DFT results

Q: What does PBEsol give for Ir5Ni (Cmmm)?
A: The volume of the conventional unit cell is 163.0 Å³ and the number of formula units Z is 2.

Q: What does r2SCAN give for NbMoCo6 (Pmm2)?
A: The unit cell volume is 97.12 Å³ and the number of formula units Z is 1.

Task: estimate the LDA result for SnCd2Se2Te (P3m1).
Answer: unit cell volume 147.5 Å³, number of atoms in the cell 6 and volume per atom 24.59 Å³

Q: What does PET-OMat-S (machine-learned potential) give for Cu2ZnSnS4 (I-4)?
A: The unit cell volume (16 atoms) is 325.5 Å³.

Q: What does PBE give for Mn (Fm-3m) (remark: doubtful)?
A: The unit cell volume (4 atoms) is 43.18 Å³.

Q: What does r2SCAN give for TaW (Cmmm)?
A: The cell volume is 67.13 Å³ and the number of formula units Z is 2.

Q: What does r²SCAN+U give for FeTiSbO6 (R3)?
A: The cell volume (hexagonal axes, Z = 3) is 311.6 Å³.

Q: What does r2SCAN give for WV4C5 (P-6m2)?
A: The unit cell volume is 94.80 Å³ and the number of atoms in the cell is 10.

Q: What does PET-OMat-S (machine-learned potential) give for GaAlAsSb (Cm)?
A: The unit cell volume (16 atoms) is 428.1 Å³.

Task: estimate the PBE result for LaFe2Co3 (P6/mmm).
Answer: cell volume 89.58 Å³ and number of formula units Z 1

Task: estimate the r2SCAN result for Hg2Be3S4Se (I-4m2).
Answer: unit cell volume 381.7 Å³ and number of formula units Z 2

Task: estimate the rMS-RPBEl result for YGeS (P4/nmm).
Answer: volume of the conventional unit cell 126.8 Å³ and number of atoms in the cell 6

Task: estimate the HISS result for Ag7Au (C2/m).
Answer: cell volume V 283.1 Å³, number of atoms in the cell 16 and volume per atom 17.69 Å³

Q: What does PBE give for sphalerite (ZnS)?
A: The unit-cell volume is 161.0 Å³ and the number of formula units Z is 4.

Q: What does GFN1-xTB (tight binding) give for NbW8 (I4/mmm)?
A: The volume of the unit cell is 301.5 Å³ and the number of atoms in the cell is 18.

Q: What does PBEsol give for CsRbLiSb (P21/m)?
A: The volume of the unit cell (8 atoms) is 317.6 Å³.

Q: What does r2SCAN give for Mg2Ga13 (R-3m)?
A: The volume of the unit cell (hexagonal axes) is 879.8 Å³ and the number of formula units Z is 3.

Q: What does r2SCAN give for CsRbLi2I4 (Imm2)?
A: The cell volume V is 666.6 Å³ and the number of atoms in the cell is 16.

Task: estimate the rev-vdW-DF2 result for CdAs2S4 (R-3m).
Answer: volume of the unit cell (hexagonal axes) 429.6 Å³ and number of atoms in the cell 21

Q: What does HSE06 give for Y3ScO (Pm-3m)?
A: The unit cell volume (5 atoms) is 116.4 Å³.

Task: estimate the PBEsol result for Co4Sb4TeSe3 (R3).
Answer: volume of the conventional unit cell (hexagonal axes) 647.6 Å³, number of atoms in the cell 36 and volume per atom 17.99 Å³

Task: estimate the r2SCAN result for BaAu5Ga3 (Cmcm).
Answer: unit cell volume 755.3 Å³ and number of atoms in the cell 36

Q: What does rVV10 give for C2H6N10S2 (P-1)?
A: The volume of the conventional unit cell (Z = 1) is 212.3 Å³.

Task: estimate the r2SCAN result for AcScTeO6 (P312).
Answer: cell volume V 132.8 Å³ and number of formula units Z 1

Task: estimate the r²SCAN+rVV10 result for LuAg3Br6 (R-3m).
Answer: cell volume (hexagonal axes) 975.3 Å³ and number of atoms in the cell 30

Q: What does PET-OMAD-S (machine-learned potential) give for K4NaLiB2P4 (Cm)?
A: The unit cell volume (24 atoms) is 604.3 Å³.

Q: What does r2SCAN give for TiTaSi2As2 (P4mm)?
A: The unit-cell volume is 95.16 Å³ and the number of formula units Z is 1.

Task: estimate the LDA result for Na2O (P42/mnm).
Answer: volume of the unit cell 93.74 Å³ and number of atoms in the cell 6

Q: What does r2SCAN give for Co3Ni3P2S (P-62m)?
A: The unit cell volume (Z = 1) is 95.67 Å³.

Task: estimate the PBE result for YWB2 (Pnma).
Answer: cell volume 211.5 Å³ and number of atoms in the cell 16

Task: estimate the PBEsol result for ZrTi4N5 (I4/m).
Answer: cell volume V 197.1 Å³, number of atoms in the cell 20 and volume per atom 9.853 Å³

Task: estimate the PBEsol result for A15 Nb3Ga (Pm-3n).
Answer: volume of the unit cell (8 atoms) 134.1 Å³